Calculated properties

Within r2SCAN, Zr2Co3 (Immm) is found to have an average partial charge on zirconium by Bader partitioning of 1.43 e and an average partial charge on cobalt by Bader partitioning of -0.95 e. Within DD-RSH-CAM, a H_i center in lutetium gallium garnet (Ia-3d) is found to have an E(+1/-1) - E_VBM of 5.53 eV and an E_CBM - E(+1/-1) of 1.12 eV. Within r2SCAN+U+rVV10, TlZnCrCl6 (P312) is found to have an average volume per atom of 26.2 Å^3/atom. Within PBEsol+DMFT, CrHfF6 (I4/mmm) (at 6 GPa) is found to have a long-time d-shell moment in the paramagnet (maximum over sites) of 3.906 μB and a largest instantaneous d-shell magnetic moment of 3.929 μB. Within r2SCAN, a VSi2 contact to Si (001), with W segregation is found to have an interfacial energy per unit area (γ_int) of 1.50 J/m². Ti3FeAl4 (P4/mmm) was studied in HSE06, where its lowest optical phonon frequency at Γ (imaginary shown as negative) equals 111.6 1/cm. Within r2SCAN, SmAuAs2 (Cmce) is found to have an electronic density of states N(EF) with SO coupling of 0.15 per eV per atom. VOF4 (P21/m) was studied in r2SCAN, where its average volume per atom equals 14.3 Å^3/atom. In the lab, unstrained Mn3Pt (Cu3Au type, Pm-3m) shows an ordered moment of 3 μB (for Mn, 77 K, atomically ordered). L12 Mn3Pt (Pm-3m) (-1.2% [110] uniaxial strain) was studied in mBEEF, where its electronic density of states near the Fermi level (within about 0.2 eV) equals 0.773 states/eV per atom, its average vF equals 3.021 10⁵ m/s, its spin polarization ratio near the Fermi energy equals -70.37 %, its maximum spin magnetic moment on a single atom equals 4.025 μB, its strain energy per atom equals 1.002 meV atom⁻¹ and its applied uniaxial stress (σ > 0 for tension) equals -2.042 GPa. MgTi3O6 (R-3) was studied in r2SCAN+U, where its Mg-site Vzz equals 0.60 ×10²¹ V/m², its EFG asymmetry (Mg) equals 0.00, its magnitude of the Mg quadrupole coupling constant equals 2.87 MHz, its highest zero-field quadrupole resonance frequency of the Mg nuclei equals 0.862 MHz, its O-site Vzz equals 1.66 ×10²¹ V/m² and its EFG asymmetry (O) equals 0.20. FrYS2 (R-3m) was studied in r2SCAN+rVV10, where its magnitude of the S quadrupole coupling constant equals 0.404 MHz and its highest zero-field quadrupole resonance frequency of the S nuclei equals 0.202 MHz. A N_O center in calcium peroxide (C2/c) was studied in r2SCAN with HSE06 band edges, where its no-phonon line energy for hole trapping by the defect in charge state -1 equals 2.85 eV, its E_rel (h⁺ capture at q = -1) equals 1.17 eV, its average phonon energy ⟨ħω⟩ for hole trapping at a defect of charge -1 equals 74 meV, its S (Huang–Rhys, lower bound) for h⁺ capture at q = -1 equals 15.7, its classical activation energy for non-radiative capture of a hole by the defect with charge -1 equals 0.61 eV and its emission peak energy for radiative hole capture in charge state -1 equals 1.69 eV. half-Heusler TiPdSn (F-43m) was studied in AMSET without the carriers' screening of phonons (r2SCAN's bands fitted to HSE06's, with spin-orbit coupling), where its μe (AMSET, 600 K) equals 57 cm²/Vs, its peak n-type thermoelectric power factor S²σ at 600 K from AMSET equals 67.7 μW/(cm K²), its Seebeck coefficient calculated with AMSET at 600 K and an electron concentration of 10¹⁹ cm⁻³ equals -463 uV/K, its peak dimensionless figure of merit for electron carriers at 600 K with an assumed phonon thermal conductivity κph equals 1.73, its AMSET electron mobility along the second-best axis at 600 K equals 57 cm²/Vs and its polar optical phonon scattering rate of electrons in the pure crystal at 600 K equals 34.5 per ps. A N_O center in Ge2ON2 (Cmc21) (atomic chemical potentials pinned by the products of host decomposition) was studied in r2SCAN with HSE06 band edges, where its E_f(q = 0, EF = E_VBM) equals 2.21 eV and its E_f(q = -1, EF = E_VBM) equals 4.38 eV. the Ge0.15625Si0.84375–Sn0.125Si0.875 heterointerface grown on Si(110) was studied in HSE06+SOC, where its conduction-band edge of Sn0.125Si0.875 above that of Ge0.15625Si0.84375 equals -0.266 eV, its valence-band edge of Ge0.15625Si0.84375 above that of Sn0.125Si0.875 equals -0.358 eV, its computed Eg(Si0.84375Ge0.15625) equals 0.993 eV and its computed Eg(Si0.875Sn0.125) equals 0.370 eV. Within r2SCAN+rVV10, the (110) surface of SnSiTe2 (Pm) (remark: may be polar) is found to have a specific surface energy of 0.36 J/m².